First-principles data

Boltzmann equation in PBEsol predicts that Hf2InN in No. 194 (temperature: 300, grain: 20) has a phonon ⟨Γ/ω⟩ at room temperature (PBEsol, BTE) of 0.45 % and a relative contribution of phonon coherences to the lattice thermal conductivity at room temperature (BTE, PBEsol) of 0.40 %.